Computed values

Sc3RuC4 (Immm), face: (1 1 2); DFT-r2SCAN; surface energy γ of the (112) face with its energetically favored termination: 1.69 J/m2